| Compound | Space group | System | Theory | Remark | Result |
|---|---|---|---|---|---|
| CaYAg$_{10}$ | Pmmm | - | r²SCAN | - | color coordinate L* 90; a* value -2; CIE b* 13; CIELAB chroma C* 13 |
| CaRu$_{2}$Sn$_{2}$B | P4/mmm | - | r²SCAN | - | ruthenium 4d occupation number per atom 7.5; DOS-weighted average of E − E$_{F}$ over occupied Ru 4d states -3.01 eV; tin 5s occupation number per atom 1.4; DOS-weighted average of E − E$_{F}$ over occupied Sn 5s states -8.48 eV; tin 5p occupation number per atom 2.9; DOS-weighted average of E − E$_{F}$ over occupied Sn 5p states -3.59 eV |
| Ta$_{2}$V$_{3}$Si | R-3m | - | r²SCAN | - | average partial charge on tantalum by Bader partitioning 0.36 e; average partial charge on vanadium by Bader partitioning 0.22 e; average partial charge on silicon by Bader partitioning -1.38 e |
| cubic struvite analogue CsMgAsO$_{4}$·6H$_{2}$O | - | valence-band holes | r2SCAN + spin-orbit coupling | The holes are so heavy that they may hop rather than move in bands, which the calculation assumes | Seebeck coefficient at 600 K and a carrier concentration of 1e+18 cm⁻³ 826 μV K⁻¹; Seebeck coefficient at 600 K and a carrier concentration of 1e+19 cm⁻³ 628 μV K⁻¹; Seebeck coefficient at 600 K and a carrier concentration of 1e+20 cm⁻³ 429 μV K⁻¹; Seebeck coefficient at 600 K and a carrier concentration of 1e+21 cm⁻³ 229 μV K⁻¹ |
| Ba$_{16}$CuAl$_{6}$NbSb$_{8}$S$_{40}$ | Cm | - | HSEsol | - | computed band gap with SOC 2.33 eV; density 4.21 g/cm3; formation energy with respect to competing phases 12 meV atom⁻¹ |
| Ni$_{3}$Sn$_{4}$(20-1) (C2/m) on top of CuInO$_{2}$(01-12) (R-3m) | - | - | r2SCAN+rVV10 | - | closest atomic contact across the interface 2.06 Å; interface dipole potential 0.132 eV |
| Zr3Rh2PdZn2Al | Amm2 | - | r²SCAN | - | second-order elastic constant C$_{11}$ 156 GPa; second-order elastic constant C$_{12}$ 135 GPa; second-order elastic constant C$_{13}$ 142 GPa; second-order elastic constant C$_{22}$ 216 GPa; second-order elastic constant C$_{23}$ 110 GPa; second-order elastic constant C$_{33}$ 209 GPa |
| Ca$_{2}$MgAu$_{4}$Ga$_{3}$ | P-4m2 | - | r²SCAN | metallic, and in good metals electrons carry most of the heat | B/G ratio 4.12; compressional wave velocity 3.40 km/s; transverse elastic wave velocity v$_{t}$ 1.46 km/s; average sound velocity 1.65 km/s; Debye temperature (Θ$_{D}$) 178 K; κ$_{L}$,min 0.47 W m⁻¹ K⁻¹ |
| TlMnP$_{3}$O$_{9}$ | Pnma | - | HSE06 | - | computed band gap 5.2 eV |
| InAl3P2Sb2 | R3m | - | r2SCAN0 | - | computed band gap 2.1 eV |
| YIr2Si | I41/amd | - | r²SCAN | - | reflectance (λ = 450 nm) 54 %; reflectance (λ = 550 nm) 51 %; reflectance (λ = 633 nm) 54 %; reflectance (λ = 650 nm) 55 % |
| Mn3O4 | I41/amd | on the r2SCAN+U structure | HSE06 | - | computed band gap 2.8 eV |
| Rb$_{2}$LiCuCl$_{6}$ | Fm-3m | - | r²SCAN | - | mean Bader basin volume V$_{Bader}$ of Rb 26.4 Å3; mean Bader basin volume V$_{Bader}$ of Li 3.8 Å3; mean Bader basin volume V$_{Bader}$ of Cu 9.4 Å3; mean Bader basin volume V$_{Bader}$ of Cl 29.1 Å3 |
| La$_{3}$Ti$_{2}$O$_{7}$ | I4/mmm | (102) surface plane, TiO$_{2}$-terminated, with La beneath | r²SCAN | - | E$_{vac}$ − E$_{F}$ 2.5 eV |
| ordered Hf$_{0.25}$Zr$_{0.75}$N | P4/mmm | (110) surface plane, 6.8 Å film | r²SCAN | - | E$_{vac}$ − E$_{F}$ 2.1 eV |
| Mn$_{7}$Co$_{5}$Po$_{2}$ | Amm2 | - | r²SCAN | - | volume per atom 17 A^3/atom |
| Ga$_{5}$AlP$_{3}$Sb$_{3}$ | Pmm2 | neutral Al-on-P antisite (AlP) (site 3 of 3), 24-atom cell | r2SCAN+D4 | doubtful: the moment doesn't fit the electron count, so bands are partly filled on this k-mesh | computed maximum gap around the Fermi energy 0.382 eV; computed energy gap between occupied and unoccupied states 0.000 eV |
| RbBr(100) (Fm-3m) grown on Ba$_{2}$NF(10-14) (R-3m) | - | - | r2SCAN+rVV10 with HSE06 band edges | - | VBO (RbBr − Ba$_{2}$NF) -3.65 eV; CBO (RbBr − Ba$_{2}$NF) -0.12 eV |
| NaY3SiS7 | P63 | - | r2SCAN shifted to the HSE06 gap | - | photon energy hν at the 1 per micron onset of direct absorption 3.61 eV; computed absorption threshold measured from the band-gap energy 0.44 eV; photon energy hν at the 10 per micron onset of direct absorption 3.92 eV; optical absorption coefficient for vertical transitions at a wavelength of 589 nm 0.00 per μm; ideal PCE at 0.5 μm absorber thickness (direct transitions only) 1.1 % |
| TaRhGe | F-43m | - | r²SCAN | - | vibrational Helmholtz energy A$_{vib}$ at 50 K 33 meV atom⁻¹; vibrational Helmholtz energy A$_{vib}$ at 100 K 30 meV atom⁻¹; vibrational Helmholtz energy A$_{vib}$ at 200 K 14 meV atom⁻¹; vibrational Helmholtz energy A$_{vib}$ at 298 K -13 meV atom⁻¹; vibrational Helmholtz energy A$_{vib}$ at 600 K -139 meV atom⁻¹; vibrational Helmholtz energy A$_{vib}$ at 1000 K -365 meV atom⁻¹ |
| RbZn$_{4}$(BO$_{3}$)$_{3}$ | P2/c | interstitial Zn ($\mathrm{Zn_{i}}$) | r2SCAN with HSE06 band edges | further charges may be stable | (0/2+) CTL above the VBM 3.16 eV; (0/2+) CTL below the CBM 1.60 eV |
| Im-3m Fe(111) on Fd-3m Si(111) | - | - | r2SCAN+rVV10 | - | closest atomic contact across the interface 2.25 Å |
| GaH$_{2}$Br$_{5}$ | P1 | - | r2SCAN+rVV10 shifted to the HSE06 gap | - | photon energy hν at the 1 per micron onset of direct absorption 4.70 eV; computed absorption threshold measured from the band-gap energy 0.04 eV; photon energy hν at the 10 per micron onset of direct absorption 5.02 eV; optical absorption coefficient for vertical transitions at a wavelength of 589 nm 0.00 per μm; ideal PCE at 0.5 μm absorber thickness (direct transitions only) 0.0 % |
| Y$_{2}$In | Pnma | (201) surface plane | r²SCAN | - | surface formation energy 1.1 J/m^2 |